When Pt2Co3Ni2Al7 (P2/m) is calculated with PBEsol+DMFT, the linear specific heat coefficient γ is 35.66 mJ/(mol K²).